Task: estimate the r2SCAN result for ordered Hf0.8Ti0.2N [I4/m].
Answer: plasma frequency 7.17 eV, Fermi-surface rms average of vF 8.65 ×10⁵ m/s, interconnect figure of merit ρλ 8.73 ×10⁻¹⁶ Ω m², min. plasma freq. 6.50 eV, maximum plasma frequency 8.35 eV and product of resistivity and electron mean free path along the most favourable axis 6.54 ×10⁻¹⁶ Ω m²

Q: What does r2SCAN give for BaAu2GaGe [I-4m2]?
A: The plasma frequency is 5.13 eV, the Fermi-surface rms average of vF is 7.35 ×10⁵ m/s, the interconnect figure of merit ρλ is 14.7 ×10⁻¹⁶ Ω m², the min. plasma freq. is 3.23 eV, the maximum plasma frequency is 5.85 eV and the product of resistivity and electron mean free path along the most favourable axis is 11.5 ×10⁻¹⁶ Ω m².